DFT results

TiWVC2 in R3m was studied in PET-OMat-S (machine-learned potential), where its cell volume V (hexagonal axes, Z = 3) equals 168.4 Å³. Within DFT-PBE, CsO3Cl in Pmn2_1 is found to have a cell volume (10 atoms) of 213.0 Å³. Within DFT (r2SCAN), Ca2CoWO6 in Fm-3m is found to have a unit-cell volume of 472.7 Å³ and a number of formula units Z of 4. Within DFT (r2SCAN), Mg8Cu2Al4Si7 in Pm is found to have a volume of the unit cell of 371.1 Å³, a number of formula units Z of 1 and a volume per atom of 17.67 Å³. Within BEEF-vdW, LaRu2Si2N in I4/mmm is found to have a conventional cell volume of 195.8 Å³ and a number of formula units Z of 2. CsPOBrCl3 in P1 was studied in DFT-PBEsol, where its cell volume V equals 204.2 Å³ and its number of atoms in the cell equals 7. Within DFT (r2SCAN), CaIn6Bi in Cmmm is found to have a unit cell volume (16 atoms) of 440.8 Å³. Within DFT-PBE, SnPb5Si2 in P3m1 is found to have a volume of the unit cell (Z = 1) of 290.8 Å³.